Computed values

PBE+D3(BJ) run on 3R-moly disulfide (R3m) finished: volume of the unit cell (hexagonal axes) = 154.5 Å³, number of atoms in the cell = 9
rev-vdW-DF2 run on La4TeSe3At4 (Cm) finished: volume of the unit cell (24 atoms) = 978.0 Å³, volume per atom = 40.75 Å³